Computed values

- SrC2-II in C2/c, (10-1) surface, ending in C over Sr: DFT-r2SCAN displacement of surface carbon atoms away from the middle of the slab -0.08 Å
- Ba2Cu3O4Cl2(001) slab in I4/mmm, terminated by a half layer of Cl, with Ba beneath: DFT-r2SCAN displacement of surface chlorine atoms away from the middle of the slab -0.36 Å